Within r²SCAN, the (10-13) surface plane of barium zinc tantalate (space group P-3m1) is found to have a surface energy of 1.1 J/m².

Ag$_2$Zn$_2$ThSiO$_4$(AsO$_4$)$_2$ (space group I4$_1$/acd) was studied in r²SCAN, where its shear modulus equals 47 GPa and its Young's modulus equals 125 GPa.

Within r2SCAN+rVV10, LiAcNI (space group R3m) is found to have an electrons per atom (filled shells, I 5p) of 5.4 and a band centre from the valence band top (filled shells, I 5p) of -3.30 eV.

Te vacancy in CdZn2Te3 (space group Cc) (site 4a at 0.13 0.26 0.87, in the growth that favours it most) was studied in r2SCAN+rVV10 with HSE06 band edges (remark: further charges may be stable), where its formation energy with Fermi level in mid gap equals 2.13 eV.